Simulation summary

Calculations on Al₂Te₅ in Cmc2₁, no. 36 (+2% equibiaxial strain in (001)) with LDA yield a calculated minimum direct band gap of 0.949 eV.
Calculations on C₇H₇NO₂Te₄ in P2₁/c, no. 14 with PBEsol+D3(BJ) yield a calculated minimum direct band gap of 0.742 eV.
Calculations on Pb₂AgBr₅ in C2/c, no. 15 with optB88-vdW yield a calculated minimum direct band gap of 1.927 eV.
With PBEsol+SOC, we obtain for NaLuO2 in R3m a calculated minimum direct band gap of 3.126 eV.
Calculations on Rb2ZrCl2Br4 in C2/m (+1% uniaxial strain along [010]) with DD-RSH-CAM yield a calculated minimum direct band gap of 5.712 eV.
Calculations on AlSb with PBEsol yield a calculated minimum direct band gap of 1.501 eV. Experiment gives it a smallest direct gap of 2.3 eV (300 K).
Calculations on Mg2BiPO6 in Cmcm with HSE06 yield a calculated minimum direct band gap of 5.112 eV and a hole effective mass m_h* harmonically averaged over directions of 2.553 m0.
Calculations on SnPbSc₂O₆ in R3, no. 146 (+1% equibiaxial strain in (0001)) with DD-r2SCANH yield a calculated minimum direct band gap of 4.186 eV.